First-principles data

crystal  symmetry  method  remark  result
trigonal ordered In₀.₅Al₀.₅P₀.₅Sb₀.₅  P3m1, no. 156  PBEsol  -  cell volume V (4 atoms) 108.6 Å³
hexagonal Mg-Mn-Ga-Sn compound MgMn₆Ga₄Sn₂  P6/mmm, no. 191  r2SCAN  -  cell volume V 215.8 Å³; number of atoms in the cell 13; volume per atom 16.60 Å³
hexagonal hafnium rhenium silicide HfReSi  P6̄2m, no. 189  r2SCAN  -  cell volume V 140.8 Å³; number of formula units Z 3; volume per atom 15.65 Å³
tetragonal HfSi₅N₈  I4̄, no. 82  r2SCAN  -  cell volume V (28 atoms) 292.2 Å³; volume per atom 10.43 Å³
tetragonal NaRb₅S₂Te  P4/mmm, no. 123  r2SCAN  -  cell volume V 449.3 Å³; number of atoms in the cell 9; volume per atom 49.92 Å³
rhombohedral Al₃InP₂As₂  R3m, no. 160  r2SCAN  -  cell volume V (hexagonal axes) 551.0 Å³; number of formula units Z 3; volume per atom 22.96 Å³
tetragonal magnesium iron nickel oxide Mg₅FeNi₂O₈  P4/mmm, no. 123  PBEsol  not the ground state  cell volume V (Z = 1) 148.0 Å³; volume per atom 9.252 Å³
tetragonal Na₂BrCl  P4/mmm, no. 123  PET-MAD-S 1.6 (machine-learned potential)  -  cell volume V 96.86 Å³; number of formula units Z 1; volume per atom 24.21 Å³
tetragonal thorium iridium germanide ThIrGe₃  I4mm, no. 107  r2SCAN  -  cell volume V (10 atoms) 195.5 Å³
trigonal ordered MoAs₁.₇₅P₀.₂₅  P3m1, no. 156  PET-OMAD-S (machine-learned potential)  -  cell volume V 217.8 Å³; number of atoms in the cell 12
orthorhombic calcium lead tin telluride CaPbSn₂Te₄  Cmmm, no. 65  HSE06  -  cell volume V 528.1 Å³; number of formula units Z 2
tetragonal Ru₇Sc₄SiAs₅  I4mm, no. 107  r2SCAN  -  cell volume V 528.0 Å³; number of atoms in the cell 34